## LaAg6Al2 (P4/mmm), neutral V_Ag (14-fold site), 36-atom cell
hybrid DFT (HSE06) results
density of electronic states g(E) within roughly 0.4 eV on either side of the Fermi level: 0.383 states/eV per atom

## Ca3CdO4 (Pm-3m)
G0W0@r²SCAN results
computed smallest vertical QP gap minus fundamental QP gap (G₀W₀ without e–h interaction): 0.94 eV